Calculated properties

| Crystal | Symmetry | Theory | Remark | Result |
|---|---|---|---|---|
| LaPt4Hg | P63mc, hexagonal | DFT (r2SCAN) | - | magnetic moment 0.00 μB per formula unit |
| C32H22CuN8O4S4 | P1 | rVV10 | - | net magnetic moment 1.00 μB per formula unit |
| CuNi2TeO6 | P1, triclinic | DFT (r2SCAN) | - | magnetic moment 1.0 μB/formula unit |
| MgCoSn | P4/nmm, tetragonal | DFT (r2SCAN) | other calculations of this phase find no net moment | net moment 0.65 μB/formula unit |
| Mn8Co2C | Pmmm | DFT (r2SCAN) | - | magnetic moment 0.00 μB per formula unit |
| Ni2RhAl | P4/mmm | hybrid DFT (HSE06) | doubtful: it relaxed to a cell whose proportions differ from the given one's by over 8%; another spin order may be lower | net magnetic moment 1.58 μB per formula unit |
| AuScSe2 | R-3m | DFT (r2SCAN) | - | magnetic moment per formula unit 0.00 μB |
| Ni4Al5 | I4/mmm | DFT (r2SCAN) | - | net magnetic moment 0.00 μB per formula unit |
| CaFe2P2 | I4/mmm, tetragonal | r2SCAN+rVV10 | - | net magnetic moment 0.00 μB/formula unit |
| SbNi3F12 | Im-3m | PBE+U | another spin order may be lower | total magnetization per formula unit 4.99 μB |
| MnFeCo2 | P4mm | WC | doubtful; another spin order may be lower | magnetic moment 3.01 μB/formula unit |
| LiBa2BiSe | P63/mmc, hexagonal | DFT (r2SCAN) | - | magnetic moment 0.00 μB per formula unit |